First-principles data

Formula & Space group & Case & Method & Cleavage energy [J/m²] \\
\hline
TiMoSe4 & Pmma & sheet, 4 layers & PBE+D3(BJ) & 0.59 \\